DFT results

Within r²SCAN+rVV10, Ta(CN2)N (space group Pm) is found to have a magnetic moment of 0.00 μB per formula unit.

Within r²SCAN, MgGeN2 (space group Pca21) is found to have a magnetic moment of 0.00 μB per formula unit.

Within r²SCAN, Co2Cu2Al (space group Imm2) (remark: another spin order may be lower) is found to have a magnetic moment of 3.05 μB per formula unit.

MnCd3 (space group P4/mmm) was studied in BLYP, where its magnetic moment equals 0.00 μB per formula unit.

Within r²SCAN, YMnV2O6 (space group Pmc21) (remark: the magnetic order is undecided) is found to have a magnetic moment of 0.00 μB per formula unit.

Fe(BF4)3 (space group P63/m) was studied in r²SCAN+U+rVV10, where its magnetic moment equals 0.00 μB per formula unit.

Within r²SCAN, V2S3 (space group C2/c) is found to have a magnetic moment of 4.0 μB per formula unit.

ZrAu2Al2 (space group P4/nmm) was studied in r²SCAN, where its magnetic moment equals 0.00 μB per formula unit.

Fe8Co7Pt (space group P4/mmm) was studied in GGA-PBE (remark: another spin order may be lower), where its magnetic moment equals 34.65 μB per formula unit.

NaAlSe2 (space group I-42d) was studied in HSE, where its magnetic moment equals 0.00 μB per formula unit.

FeI3 (space group P63/mcm) was studied in r²SCAN+rVV10, where its magnetic moment equals 0.00 μB per formula unit.

Within r²SCAN, Sr2MoO5 (space group P212121) is found to have a magnetic moment of 0.00 μB per formula unit.

Within GGA-PBE, Cr2CoPb (space group Fm-3m) (remark: another spin order may be lower) is found to have a magnetic moment of 8.01 μB per formula unit.

Within r²SCAN, Sr2MnFeO6 (space group P4/mmm) (remark: other calculations of this phase find no net moment) is found to have a magnetic moment of 6.99 μB per formula unit.

Within vdW-DF2, CrFe5Pd2 (space group I4/mmm) (remark: doubtful; another spin order may be lower) is found to have a magnetic moment of 6.86 μB per formula unit.

Cs3HoS3 (space group C2/m) was studied in r²SCAN+rVV10 (remark: 4f moments left out), where its magnetic moment equals 0.00 μB per formula unit.

Within PBE+D3(BJ), GaVAs2I2 (space group Cm) (remark: another spin order may be lower) is found to have a magnetic moment of 0.77 μB per formula unit.

Within r²SCAN, Ca2MnTaO6 (space group P21/m) (remark: other calculations of this phase find no net moment) is found to have a magnetic moment of 4.0 μB per formula unit.

Within r²SCAN+rVV10, La8ZnBi5 (space group I-4) is found to have a magnetic moment of 1.60 μB per formula unit.

Within rev-vdW-DF2, LaBiOSe2 (space group P4/nmm) is found to have a magnetic moment of 0.00 μB per formula unit.

GdYPt2Sb2 (space group R3m) was studied in GGA-PBEsol (remark: another spin order may be lower), where its magnetic moment equals 7.00 μB per formula unit.

h-MgO (space group P63/mmc) was studied in HSE, where its magnetic moment equals 0.00 μB per formula unit.

Zn2Mo3O8 (space group P213) was studied in r²SCAN, where its magnetic moment equals 0.00 μB per formula unit.

Within mTASK, Fe2PtPd3Ir2 (space group Pmmm) (remark: another spin order may be lower) is found to have a magnetic moment of 9.49 μB per formula unit.